{"compound": "Co₂NbIn", "space_group": "P4/mmm", "method": "r2SCAN", "average Bader volume of Co [Å³]": 14.3, "average Bader volume of Nb [Å³]": 13.8, "average Bader volume of In [Å³]": 17.6}
{"compound": "rhombohedral gallium fluoride", "system": "Ge(Ga)", "method": "r2SCAN with HSE06 band edges", "(+1/−1) transition level above the valence band [eV]": 6.43, "(+1/−1) transition level below the conduction band [eV]": 1.32}
{"compound": "HgI₂ (mercuric iodide)", "space_group": "I4₁/amd", "system": "atomically thin sheet, 1 layer", "method": "rVV10", "harmonic average of the effective mass of holes over crystal directions [m_0]": 0.685}
{"compound": "Co2Pt2PdNi", "space_group": "P4mm", "system": "-1.5% biaxial strain in the (001) plane", "method": "EAM (force field)", "energy relative to the unstrained structure [meV atom⁻¹]": 2.979, "average in-plane stress (σxx + σyy)/2 (tensile > 0) [GPa]": -2.549}
{"compound": "Sc₃Mg₃In₂", "space_group": "Amm2", "method": "r2SCAN", "mean Bader charge on scandium atoms [e]": 0.92, "mean Bader charge on magnesium atoms [e]": 0.99, "mean Bader charge on indium atoms [e]": -2.85}
{"compound": "Na5CuO2(OH)2", "space_group": "Pnma", "method": "r2SCAN shifted to the HSE06 gap", "refractive index along the a axis at 589 nm": 1.67, "nb(589 nm)": 1.68, "refractive index along the c axis at 589 nm": 1.67}
{"compound": "PdPtS₄", "space_group": "C2/m", "method": "r2SCAN+rVV10 shifted to the HSE06 gap", "calculated optical absorption onset relative to Eg [eV]": 0.44, "energy at which direct absorption first reaches 10 per micrometre [eV]": 1.77, "α_dir(589 nm) [per μm]": 38, "ideal PCE at 0.5 μm absorber thickness (direct transitions only) [%]": 20.4}
{"compound": "Ti₂CrPd", "space_group": "P4/mmm", "method": "r2SCAN", "ωp [eV]": 4.38, "root-mean-square Fermi velocity [×10⁵ m/s]": 4.20, "λ × ρ0 [×10⁻¹⁶ Ω m²]": 11.7, "plasma frequency along the direction where it is lowest [eV]": 3.14, "Drude plasma energy (maximum over directions) [eV]": 4.89, "ρλ along the most favorable axis [×10⁻¹⁶ Ω m²]": 9.66}
{"compound": "Ca4Pd4Si3", "space_group": "C2/c", "system": "(001) surface, ending in Pd over Si", "method": "r2SCAN", "specific surface energy [J m⁻²]": 1.00}
{"compound": "Li₂PaPuSe₄", "space_group": "P2/m", "method": "r2SCAN", "4p-projected electron count per Se site in the occupied bands": 4.6, "Se 4p-band center vs. EF (occupied states) [eV]": -3.65}
{"compound": "Al2AsP", "space_group": "P-4m2", "system": "P vacancy", "method": "r2SCAN with HSE06 band edges", "remark": "further charges may be stable", "zero-phonon line for hole capture in charge state 0 [eV]": 1.51, "structural relaxation energy after a defect of charge 0 captures a hole [eV]": 0.56, "average phonon energy for hole capture in charge state 0 [meV]": 26, "HR factor S, lower limit (h⁺ capture, charge state 0)": 21.8, "classical barrier for nonradiative hole capture in charge state 0 [eV]": 0.41, "free-to-bound emission peak (radiative hole capture, initial q = 0) [eV]": 0.95}
{"compound": "Li5Cu(PO4)2", "space_group": "Pm", "method": "HSE06", "calculated smallest direct gap [eV]": 4.57, "calculated band gap including spin-orbit coupling [eV]": 4.15}
{"compound": "C₁₄H₈Cl₂N₄O₂", "space_group": "C2/m", "method": "r2SCAN+rVV10 shifted to the HSE06 gap", "nb(589 nm)": 1.64, "index of refraction at 589 nm for light polarized 19° from the c-axis": 1.82, "589 nm refractive index along an indicatrix axis inclined at 21° to a": 1.97}
{"compound": "(H₃O)ReO₄", "space_group": "P1̄", "method": "r2SCAN+rVV10", "energy above the convex hull [meV atom⁻¹]": 0.0, "cohesive energy [eV atom⁻¹]": 4.63, "mass per unit volume [g/cm^3]": 4.47, "formation energy with SOC [eV atom⁻¹]": -1.373}
{"compound": "LaNi₂P₄", "space_group": "I4/mmm", "method": "r2SCAN", "K0 [GPa]": 127}
{"compound": "Hf₂SiGeO₈", "space_group": "I4̄m2", "method": "HSE06+BSE", "Eb^exc of the direct-exciton ground state [eV]": 0.666, "optical reflectivity at a wavelength of 589 nm [%]": 10.62, "refractive index at a wavelength of 589 nm": 1.967}
{"compound": "CaIrP", "space_group": "Pmc21", "method": "r2SCAN", "ρ × λ (worst axis) [×10⁻¹⁶ Ω m²]": 45.4}
{"compound": "amorphous Ge₁₃As₃₆Te₅₁", "method": "HSE06", "remark": "a learned potential made the glass", "calculated band gap Eg excluding band-tail states [eV]": 1.383}
{"compound": "Na₂HfCl₆ (sodium hexachlorohafnate)", "space_group": "R3̄", "method": "r2SCAN+rVV10", "electric field gradient Vzz at Na [×10²¹ V/m²]": 0.23, "asymmetry parameter η of the Na EFG tensor": 0.00, "magnitude of CQ(Na) [MHz]": 0.567, "frequency of the uppermost Na NQR line [MHz]": 0.284, "electric field gradient Vzz at Hf [×10²¹ V/m²]": 1.92, "asymmetry parameter η of the Hf EFG tensor": 0.00}
{"compound": "CaMg₅Bi₄", "space_group": "P3̄m1", "system": "electron carriers", "method": "HSE06 with spin–orbit coupling", "Seebeck coefficient S at T = 600 K and doping concentration 1e+18 cm⁻³ [μV/K]": -76, "Seebeck coefficient S at T = 600 K and doping concentration 1e+19 cm⁻³ [μV/K]": -91, "Seebeck coefficient S at T = 600 K and doping concentration 1e+20 cm⁻³ [μV/K]": -141, "Seebeck coefficient S at T = 600 K and doping concentration 1e+21 cm⁻³ [μV/K]": -33}
{"compound": "Mo₃Sn", "space_group": "P4/mmm", "system": "on the lattice of Ta3Sn", "method": "PBEsol", "ρ0λ within the basal plane [10⁻¹⁶ Ω m²]": 7.388, "ρλ product along [001] [10⁻¹⁶ Ω m²]": 9.009}
{"compound": "CsRbAgCl4", "space_group": "Cmcm", "method": "r2SCAN+rVV10", "minimum silver–chlorine bond distance d_min [Å]": 2.52, "minimum rubidium–chlorine bond distance d_min [Å]": 3.34, "minimum cesium–chlorine bond distance d_min [Å]": 3.35}
{"compound": "RbGa₃S₅", "space_group": "P2₁/c", "method": "r2SCAN+rVV10", "E_form [eV atom⁻¹]": -1.03}
{"compound": "GeSi₂", "space_group": "I4₁/amd", "system": "+2% uniaxial strain along [100]", "method": "sX-LDA", "calculated minimum direct band gap [eV]": 0.557}
{"compound": "BaRh₂Zn", "space_group": "R3̄m", "method": "r2SCAN", "room-temperature resistivity [uOhm cm]": 48.7}
{"compound": "NaNd₂CuS₄", "space_group": "Cmcm", "method": "r2SCAN", "splitting of the top two valence bands [eV]": 0.03}
{"compound": "CaGe₂O₅", "space_group": "P1̄", "system": "-2.25% biaxial strain in the (001) plane", "method": "M06", "calculated bandgap energy [eV]": 5.57}
{"compound": "LaMnN₃", "space_group": "C2/m", "method": "r2SCAN", "atomic volume [Å^3/atom]": 14.2}
{"compound": "Ti₂Ru₃Al", "space_group": "P4/mmm", "method": "AM05", "E_form [eV atom⁻¹]": -0.74}
{"compound": "Hf15Zr", "space_group": "P-6m2", "method": "r2SCAN", "spectral position of the reflectivity minimum [nm]": 410, "R_min at the reflectivity dip [%]": 54}
{"compound": "BaCoO₂", "space_group": "P3₁21", "method": "r2SCAN+U", "remark": "without LO-TO splitting", "maximum zone-center phonon frequency (no LO-TO splitting) [1/cm]": 627}
{"compound": "Cs₂HgCl₄ (cesium tetrachloromercurate)", "space_group": "Pnma", "method": "r2SCAN+D4", "C33 [GPa]": 12.3, "C44 [GPa]": 1.8, "C66 [GPa]": 1.9}